When the (001) face of MnAu₂Ag₆ in C2/m (12.1 Å slab) is calculated with EV93 (remark: doubtful), the spin polarisation near the Fermi level is -15.58 %.
When KPrS₂ in R3̄m (-1.6% biaxial strain parallel to (0001)) is calculated with r2SCAN, the spin polarisation near the Fermi level is 100 % and the largest spin moment on one atom is 1.881 μB.